Formula & Symmetry & Functional & Unit cell volume (12 atoms) [Å³] & Volume per atom [Å³] \\
\hline
monoclinic AgCuSnTe3 & P21/m & r²SCAN+rVV10 & 312.5 & 26.04 \\